Calculated properties

Formula	Space group	Case	Theory	Remark	Result
type-I clathrate tin	-	-	r2SCAN	-	electrons per atom (filled shells, Sn 5s) 1.4; band centre from the valence band top (filled shells, Sn 5s) -7.03 eV; electrons per atom (filled shells, Sn 5p) 2.6; band centre from the valence band top (filled shells, Sn 5p) -2.17 eV
Rb2TmYTe4	P2/m	-	r2SCAN+rVV10	-	nearest neighbours (Tm–Te) 3.06 Å; nearest neighbours (Y–Te) 3.09 Å; nearest neighbours (Rb–Te) 3.59 Å
Aurivillius-phase Bi$_2$W$_2$O$_9$	Pbcn, No. 60	tungsten-site cobalt (Co$_\text{W}$)	r2SCAN with HSE06 band edges	further charges may be stable	zero phonon line (electron capture at charge -2) 1.94 eV; relaxation energy (electron capture at charge -2) 0.97 eV; mean phonon energy (electron capture at charge -2) 62 meV; classical barrier to nonradiative capture (electron capture at charge -2) 0.24 eV; emission peak if radiative (electron capture at charge -2) 0.97 eV; emission width at 300 K (electron capture at charge -2) 0.63 eV
ordered Cs$_{0.75}$K$_{0.25}$ (11-21) surface	P6$_3$/mmc, No. 194	-	r2SCAN+rVV10	perhaps lowered by a distortion	surface energy 0.11 J/m2